First-principles data

We ran r²SCAN on ScIn3S6 (No. 146) and found that its number of electrons in occupied 3d states per Sc atom is 1.5, its number of electrons in occupied 5s states per In atom is 0.9, its occupied In 5s band center relative to the valence band maximum is -5.80 eV, its number of electrons in occupied 5p states per In atom is 1.5, its number of electrons in occupied 3p states per S atom is 4.7 and its occupied S 3p band center relative to the valence band maximum is -1.92 eV.

We ran r2SCAN+rVV10 on C6H6N4O3Pb (No. 2) and found that its Pugh ratio (K/G) is 2.17, its longitudinal wave speed cL is 3.53 km s⁻¹, its shear-wave speed cs is 1.89 km s⁻¹, its mean sound velocity vm is 2.11 km s⁻¹, its ΘD is 289 K and its glass limit of κ_lat is 0.86 W m⁻¹ K⁻¹.

When CsVAs2S7 (C2) is calculated with PBEsol+DMFT, the max. long-lived d moment (PM state) is 2.031 Bohr magnetons and the highest instantaneous on-site magnetic moment of the d electrons is 2.359 Bohr magnetons.

We ran r²SCAN on Ti5Rh (No. 123) and found that its Ti–Rh nearest-neighbor distance is 2.67 Å and its shortest Ti–Ti distance is 2.80 Å.

We ran revTPSS on Fe6CoSi (No. 123) and found that its maximum on-site magnetic moment is 2.42 Bohr magnetons, its spontaneous magnetization is 1.96 T and its magnitude of the spin polarisation P at the Fermi energy is 19 %.

We ran r²SCAN on Cu5AgZn6 (Cmmm) and found that its absorption cross section per unit volume of a small sphere in water from 400 to 700 nm is 23 μm²/μm³ and its absorption cross section per unit volume of a small sphere in water from 700 to 1350 nm is 0.49 μm²/μm³.

We ran r²SCAN on NdPS4 (I41/acd) (remark: 4f levels left out) and found that its E_hull is 0.0 meV atom⁻¹ and its mass per unit volume is 3.45 g/cc.

We ran HSE on Ta4FeCo (No. 97) and found that its density of states within about 0.2 eV of the Fermi energy is 0.655 states/eV per atom.